DFT results

C₁₆H₉BCl₄F₂N₂O [No. 2] by r2SCAN+rVV10 → unit cell volume (Z = 2) 843.5 Å³, volume per atom 12.05 Å³